First-principles data

r2SCAN gives Au2Al2Sn in I4/mmm an unscreened plasma frequency of 7.82 eV, a r.m.s. Fermi speed of 11.0 ×10⁵ m/s, a resistivity–mean free path product (ρλ) of 9.29 ×10⁻¹⁶ Ω m², a ħω_p,min of 6.56 eV, a maximum plasma frequency of 8.38 eV and a figure of merit ρλ along the optimal transport axis of 8.29 ×10⁻¹⁶ Ω m².
r2SCAN predicts that Ba2Pd3As3 in Immm has an unscreened plasma frequency of 3.16 eV, a r.m.s. Fermi speed of 5.09 ×10⁵ m/s, a resistivity–mean free path product (ρλ) of 27.7 ×10⁻¹⁶ Ω m², a ħω_p,min of 2.54 eV, a maximum plasma frequency of 3.61 eV and a figure of merit ρλ along the optimal transport axis of 21.4 ×10⁻¹⁶ Ω m².
r2SCAN gives Sc4Ag3 in I4/mmm an unscreened plasma frequency of 3.53 eV, a r.m.s. Fermi speed of 4.23 ×10⁵ m/s, a resistivity–mean free path product (ρλ) of 18.1 ×10⁻¹⁶ Ω m², a ħω_p,min of 2.17 eV, a maximum plasma frequency of 4.04 eV and a figure of merit ρλ along the optimal transport axis of 13.8 ×10⁻¹⁶ Ω m².
r2SCAN predicts that Cu2Au6Ge in C2/m has an unscreened plasma frequency of 6.27 eV, a r.m.s. Fermi speed of 8.93 ×10⁵ m/s, a resistivity–mean free path product (ρλ) of 11.8 ×10⁻¹⁶ Ω m², a ħω_p,min of 5.91 eV, a maximum plasma frequency of 6.64 eV and a figure of merit ρλ along the optimal transport axis of 11.2 ×10⁻¹⁶ Ω m².
r2SCAN predicts that Pt4B in R-3m has an unscreened plasma frequency of 5.34 eV, a r.m.s. Fermi speed of 5.20 ×10⁵ m/s, a resistivity–mean free path product (ρλ) of 10.0 ×10⁻¹⁶ Ω m², a ħω_p,min of 4.37 eV, a maximum plasma frequency of 5.77 eV and a figure of merit ρλ along the optimal transport axis of 8.61 ×10⁻¹⁶ Ω m².
r2SCAN gives YAuGa3 in I-4m2 an unscreened plasma frequency of 4.50 eV, a r.m.s. Fermi speed of 9.10 ×10⁵ m/s, a resistivity–mean free path product (ρλ) of 23.1 ×10⁻¹⁶ Ω m², a ħω_p,min of 3.29 eV, a maximum plasma frequency of 5.00 eV and a figure of merit ρλ along the optimal transport axis of 20.0 ×10⁻¹⁶ Ω m².
r2SCAN gives Mg3AgZn in Pmmn an unscreened plasma frequency of 6.75 eV, a r.m.s. Fermi speed of 10.4 ×10⁵ m/s, a resistivity–mean free path product (ρλ) of 11.9 ×10⁻¹⁶ Ω m², a ħω_p,min of 6.18 eV, a maximum plasma frequency of 7.60 eV and a figure of merit ρλ along the optimal transport axis of 9.55 ×10⁻¹⁶ Ω m².
r2SCAN predicts that Ba2PdAl2 in R-3m has an unscreened plasma frequency of 3.05 eV, a r.m.s. Fermi speed of 4.38 ×10⁵ m/s, a resistivity–mean free path product (ρλ) of 27.2 ×10⁻¹⁶ Ω m², a ħω_p,min of 1.79 eV, a maximum plasma frequency of 3.52 eV and a figure of merit ρλ along the optimal transport axis of 22.2 ×10⁻¹⁶ Ω m².